First-principles data

Calculations on NbFePb₂O₆ (P4/mmm) with GGA-PBEsol yield a unit cell volume (10 atoms) of 124.8 Å³.
With DFT-LDA, we obtain for Zn₅S₄Te (I4̄) a unit cell volume of 404.0 Å³, a number of formula units Z of 2 and a volume per atom of 20.20 Å³.